{"formula": "LiTaO2", "sg": "R3m, no. 160", "xc": "DFT-r2SCAN", "formation energy per atom [eV per atom]": -2.56}
{"formula": "MgZn2Se3", "sg": "Immm, no. 71", "xc": "DFT-PBEsol", "formation energy per atom [eV per atom]": -0.67}
{"formula": "bismuth ferrite", "sg": "Pcca, no. 54", "xc": "DFT-HSE06", "formation energy per atom [eV per atom]": -1.44}
{"formula": "Ba3Pd2Bi2S", "sg": "P63/mmc", "xc": "DFT-PBEsol", "formation energy per atom [eV per atom]": -1.08}
{"formula": "Ca2RhH7", "sg": "R-3m, no. 166", "xc": "DFT-r2SCAN", "formation energy per atom [eV per atom]": -0.56}
{"formula": "Re2Zn", "sg": "P63/mmc, no. 194", "xc": "DFT-r2SCAN", "formation energy per atom [eV per atom]": 0.02}
{"formula": "CeTl", "sg": "Cmcm", "xc": "DFT-r2SCAN", "formation energy per atom [eV per atom]": -0.42}
{"formula": "CsCl-type nitinol", "xc": "DFT-PBE", "formation energy per atom [eV per atom]": -0.36, "experiment": "formation enthalpy -67 kJ/mol (B2)"}
{"formula": "Be2GaPTe2", "sg": "P3m1, no. 156", "xc": "DFT-r2SCAN", "formation energy per atom [eV per atom]": -0.47}
{"formula": "CsCl-type SiRu", "sg": "Pm-3m", "xc": "DFT-PBEsol", "formation energy per atom [eV per atom]": -0.72, "experiment": "SiRu (phase not stated): formation enthalpy -67 kJ/mol, or -0.347 eV/atom (298 K)"}
{"formula": "tetragonal BaO2", "sg": "I4/mmm", "xc": "r²SCAN+rVV10", "formation energy per atom [eV per atom]": -2.17, "experiment": "formation enthalpy -634.3 kJ/mol (single crystal, 298 K)"}
{"formula": "ordered Sc0.5In0.5N", "sg": "P4/nmm, no. 129", "case": "m/n superlattice, m = 2, n = 2", "xc": "DFT (LDA)", "formation energy per atom [eV per atom]": -1.13}
{"formula": "LiTaMoO6", "sg": "R3, no. 146", "xc": "DFT-r2SCAN", "formation energy per atom [eV per atom]": -2.53}
{"formula": "HfMoN", "sg": "P3m1, no. 156", "xc": "DFT-r2SCAN", "formation energy per atom [eV per atom]": -0.85}
{"formula": "LaPtC", "sg": "P4/mmm", "xc": "DFT-r2SCAN", "formation energy per atom [eV per atom]": -0.63}
{"formula": "LaBr2F", "sg": "P63/mmc, no. 194", "xc": "r²SCAN+rVV10", "formation energy per atom [eV per atom]": -3.06}
{"formula": "Ag3Pd", "sg": "Pm-3m", "xc": "DFT-PBEsol", "formation energy per atom [eV per atom]": -0.05}
{"formula": "ScIrF6", "sg": "Fm-3m", "xc": "DFT-r2SCAN", "formation energy per atom [eV per atom]": -2.85}
{"formula": "Ni6BeSi2", "sg": "P-62m, no. 189", "case": "spin polarisation off", "xc": "DFT-r2SCAN", "formation energy per atom [eV per atom]": -0.42}
{"formula": "LaCu3S3", "sg": "R-3, no. 148", "xc": "MACE-MPA-0 (machine-learned potential)", "formation energy per atom [eV per atom]": -0.89}
{"formula": "Mg2ZnReN4", "sg": "Pmn21, no. 31", "xc": "DFT-r2SCAN", "formation energy per atom [eV per atom]": -0.57}
{"formula": "Ga4SnS4", "sg": "Pa-3, no. 205", "xc": "r²SCAN+rVV10", "formation energy per atom [eV per atom]": -0.69}
{"formula": "K4BaV2S8", "sg": "Ibam, no. 72", "xc": "r²SCAN+rVV10", "formation energy per atom [eV per atom]": -1.50}
{"formula": "RuNiCu", "sg": "P3m1, no. 156", "xc": "DFT (LDA)", "remark": "doubtful: it includes the strain energy of another functional's geometry", "formation energy per atom [eV per atom]": 0.23}
{"formula": "MnPS4", "sg": "P21/m", "xc": "r²SCAN+rVV10", "formation energy per atom [eV per atom]": -0.55}
{"formula": "ScZrTc", "sg": "P4/mmm", "xc": "r²SCAN+rVV10", "formation energy per atom [eV per atom]": -0.19}
{"formula": "CsCdSb", "sg": "P213, no. 198", "xc": "DFT-r2SCAN", "formation energy per atom [eV per atom]": -0.48}
{"formula": "Sc2Al5Rh", "sg": "I4/mmm, no. 139", "xc": "DFT-PBEsol", "formation energy per atom [eV per atom]": -0.57}
{"formula": "WRe2B6", "sg": "Cmcm", "xc": "DFT-r2SCAN", "formation energy per atom [eV per atom]": -0.42}
{"formula": "Li2ZnSiO4", "sg": "P-42m", "xc": "DFT-r2SCAN", "formation energy per atom [eV per atom]": -2.46}
{"formula": "ilmenite-type magnesium metastannate", "sg": "R-3, no. 148", "xc": "DFT (LDA)", "formation energy per atom [eV per atom]": -2.49}
{"formula": "USc2P", "sg": "P21/c, no. 14", "xc": "DFT-r2SCAN", "formation energy per atom [eV per atom]": -0.64}